triclinic C16H20CoO10 in No. 2 was studied in r²SCAN+rVV10 and HSE06, where its static εr equals 4.4.
Within PBEsol, monoclinic KAuCl2 in No. 12 is found to have a static εr of 3.8.
Within r2SCAN, rhombohedral MgLaLuSiO6 in No. 146 is found to have a static εr of 19.8.
Within r2SCAN, monoclinic lithium tetrafluoroaurate in No. 12 is found to have a static εr of 7.0.
Within r2SCAN, NaLiAg2HfS4 in P-42m (-2% biaxial strain in the (001) plane) is found to have a static εr of 6.2.
Within r²SCAN and r²SCAN+rVV10, monoclinic Cs2GeSe4 in No. 12 is found to have a static εr of 6.8.
Mn2AlCr3S8 in R-3m was studied in r²SCAN and HSE06, where its static εr equals 10.0.
Within r2SCAN, monoclinic lithium peroxide in No. 12 is found to have a static εr of 6.5.
As measured, TeO2 (P41212) has a static permittivity of 23.4 (single crystal, 298 K). Within PBE0, α-TeO2 in P41212 is found to have a static εr of 19.6.
Within r2SCAN, monoclinic BaGa4O7 in No. 15 is found to have a static εr of 9.2.
rhombohedral KTlPb2Br6 in No. 146 was studied in PBEsol, where its static εr equals 17.5.
orthorhombic ordered Cs0.75Na0.25Pb in No. 63 was studied in r2SCAN, where its static εr equals 14.1.
Within r2SCAN, orthorhombic La2MgZnSe5 in No. 36 is found to have a static εr of 19.1.
Within r2SCAN, tetragonal ordered Rb2S0.5Se0.5 in No. 123 (ε_biax = +0.5% in the (001) plane) is found to have a static εr of 5.9.
Within PBEsol, monoclinic PbMg2ZnSe4 in No. 6 is found to have a static εr of 12.1.
tetragonal Y2Mo2O7 in No. 88 was studied in PBEsol+U, where its static εr equals 29.4.
monoclinic In4SnO8 in No. 12 (uniaxial strain ∥ [001]: -2.4%, transverse dimensions constant) was studied in r2SCAN, where its static εr equals 10.2.
MgGeF6 in Fm-3m was studied in r2SCAN, where its static εr equals 4.5.
monoclinic Ca4DyO(BO3)3 in No. 8 was studied in r2SCAN, where its static εr equals 10.2.
Within r2SCAN, monoclinic Sr5Si2N6 in No. 15 is found to have a static εr of 20.2.
tetragonal Al2Se5 in No. 87 was studied in PBEsol, where its static εr equals 19.6.
Within r2SCAN, Zn2SnGeP4 in I-4 is found to have a static εr of 12.6.
Within r²SCAN+U and HSE06, monoclinic nickel pyrovanadate in No. 14 is found to have a static εr of 8.4.
Within PBEsol, trigonal KInSe2 in No. 164 (lattice parameters set to KScSe2 values) is found to have a static εr of 13.4.